A dilute Ba impurity in Nb<sub>6</sub>Zn<sub>7</sub> (R-3m, No. 166) was studied in r2SCAN meta-GGA (remark: it replaces Nb; with a chemical potential of -0.09 eV for the replaced atom), where its solution energy relative to the elemental solute equals 3.53 eV. Within HSE06 hybrid DFT, SrMgBiH (P4/nmm) is found to have a calculated smallest direct gap of 1.45 eV, a calculated band gap including spin-orbit coupling of 0.41 eV and a calculated lowest direct energy gap with spin–orbit effects of 0.86 eV. Mn2CuAu9 (P4/mmm) was studied in r2SCAN meta-GGA, where its modulus of the Mn atomic spin moment with SO coupling equals 4.38 Bohr magnetons. Y<sub>3</sub>Rh<sub>2</sub>B<sub>2</sub>N<sub>3</sub> (I4/mmm, No. 139) was studied in r2SCAN meta-GGA, where its compression modulus equals 194 GPa. Within r2SCAN meta-GGA, alpha-NaVO<sub>3</sub> (C2/c, No. 15) is found to have an enthalpy of formation of -2.46 eV/atom. As measured, it has a formation enthalpy of -1145.8 kJ/mol (298 K). LuAsP4 (P21/m) was studied in HSE06 hybrid DFT, where its calculated smallest direct gap equals 1.14 eV and its calculated band gap including spin-orbit coupling equals 0.77 eV. Within r2SCAN meta-GGA, YRuAl (Pnma, No. 62) is found to have a modulus of elasticity in shear of 37.2 GPa, a Young's modulus of elasticity of 101 GPa, a Poisson's ratio of 0.35, a ρ<sub>calc</sub> of 6.35 g/cc, a bulk modulus of elasticity of 115 GPa and an A^U of 0.39. Within r2SCAN meta-GGA, Pd<sub>2</sub>Ag<sub>3</sub>Au<sub>4</sub> (C2/m, No. 12) is found to have a lightness in the CIE L*a*b* color space of 81, an a* value of 1, a b* value of 6 and a CIELAB chroma of 6. A selenium vacancy in TeSe<sub>5</sub> (C2, No. 5) (on the 4c site with fractional coordinates (0.11, 0.61, 0.34)) was studied in r2SCAN+rVV10 with HSE06 band edges (remark: further charges may be stable), where its charge-state transition level (+2/+1) referenced to the VBM equals 0.17 eV, its charge-state transition level (+2/+1) under the CBM equals 1.21 eV, its charge-state transition level (+1/-1) referenced to the VBM equals 0.48 eV, its charge-state transition level (+1/-1) under the CBM equals 0.90 eV, its charge-state transition level (-1/-2) referenced to the VBM equals 0.76 eV and its charge-state transition level (-1/-2) under the CBM equals 0.62 eV. Mg<sub>2</sub>AuZn<sub>6</sub> (C2/m, No. 12) was studied in r2SCAN meta-GGA, where its real part ε<sub>1</sub> of the complex permittivity for 633 nm light equals -15 and its imaginary permittivity ε″ at 633 nm equals 29. Within r2SCAN + spin-orbit coupling, SrGa<sub>2</sub>As<sub>2</sub> (P2/m, No. 10) (remark: The undoped crystal's own electrons and holes change the coefficient by 10 μV/K or more up to 10¹⁹ per cm³ at 900 K, and the second set's often at heavier doping and lower temperature too. Those values hang on the gap, and on giving electrons and holes the same relaxation time. r2SCAN usually makes a gap too narrow. HSE06 gives these bands a gap of 0.83 eV) is found to have an intrinsic σ/τ along the most conductive axis at room temperature of 1.6e-05 ×10¹⁸ per Ω m s, an intrinsic σ/τ along the most conductive axis at 600 K of 0.014 ×10¹⁸ per Ω m s, an intrinsic σ/τ along the most conductive axis at 900 K of 0.17 ×10¹⁸ per Ω m s, an undoped electrical conductivity normalised by relaxation time τ (second principal axis, 300 K) of 1.5e-05 ×10¹⁸ per Ω m s, an undoped electrical conductivity normalised by relaxation time τ (second principal axis, 600 K) of 0.012 ×10¹⁸ per Ω m s and an undoped electrical conductivity normalised by relaxation time τ (second principal axis, 900 K) of 0.14 ×10¹⁸ per Ω m s. Within r2SCAN+rVV10 with HSE06 band edges, Cr on Cu's site in příbramite (CuSbSe2) (Pnma) (in the growth that favours it most) is found to have a defect formation energy E^f for a mid-gap Fermi level of 1.61 eV. Within r2SCAN meta-GGA, Ca<sub>6</sub>Ag<sub>2</sub>Zn (Fmmm, No. 69) is found to have an unscreened free-carrier plasma energy ħω_p of 4.20 eV, an unscreened plasma energy (minimum over polarisation directions) of 4.03 eV, an energy of the lowest plasmon mode of 9.89 eV, a plasmonic quality factor −ε<sub>1</sub>/ε<sub>2</sub> at 633 nm of 2.3, an α<sub>s</sub> (opaque sample) of 27 % and a fraction of daylight transmitted by a 10-nm-thick film of 63 %. Within r2SCAN+rVV10 shifted to the HSE06 gap, C2H3N3O5SZn2 (Pnma) is found to have an index of refraction along a at a wavelength of 589 nm of 1.61, a n<sub>b</sub>(589 nm) of 1.72 and a n<sub>c</sub>(589 nm) of 1.73. A random solid solution of Hf<sub>0.75</sub>Ta<sub>0.25</sub>Al<sub>3</sub> (I4/mmm, No. 139) was studied in r2SCAN meta-GGA, where its ⟨d<sub>NN</sub>(Ta–Al)⟩ equals 2.85 angstrom and its ⟨d<sub>NN</sub>(Hf–Al)⟩ equals 2.88 angstrom. Within r2SCAN meta-GGA, L12 NbRh<sub>3</sub> is found to have a phonon cutoff energy of 32 meV.